DFT (r2SCAN) run on Rb2Ba2W3O12 [C2] finished: net moment = 0.00 μB/formula unit